[r2SCAN] TiCo4Be3 (P4/mmm): unit cell volume = 76.64 Å³, number of formula units Z = 1
[r2SCAN] Fe3Co4Al (P4/mmm): cell volume (Z = 1) = 91.52 Å³, volume per atom = 11.44 Å³
[PET-OMAD-S (machine-learned potential)] SiGe (Pmma): unit cell volume = 84.95 Å³, number of formula units Z = 2, volume per atom = 21.24 Å³
[PET-MAD-S 1.6+D3(BJ) (machine-learned potential)] carbon dioxide-III: unit-cell volume = 169.6 Å³, number of formula units Z = 4, volume per atom = 14.13 Å³
[r2SCAN] Zn2GeSiP4 (I-4): volume of the unit cell (16 atoms) = 310.4 Å³
[r2SCAN+rVV10] Cd14TiTe16 (P-421m): unit cell volume = 2147 Å³, number of atoms in the cell = 62
[HSE06] SrGa2S4 (I422): unit cell volume = 335.0 Å³, number of atoms in the cell = 14
[r2SCAN+U] K3U4O13 (Cmcm): unit-cell volume (Z = 4) = 1218 Å³, volume per atom = 15.22 Å³
[PBE] CdZn3Se2Te2 (Cmm2): unit cell volume = 447.8 Å³, number of formula units Z = 2
[PBEsol] Cs2SnCl2At2 (I4/mmm): unit-cell volume = 590.0 Å³, number of atoms in the cell = 14, volume per atom = 42.15 Å³
[PBEsol] K2AgTiF6 (Fm-3m) (remark: doubtful: the cells may be in different spin or electronic states, so their differences needn't come from the stated change): unit cell volume (40 atoms) = 646.9 Å³
[PBEsol] CsKGaInCl6 (R3): conventional cell volume (hexagonal axes) = 878.2 Å³, number of atoms in the cell = 30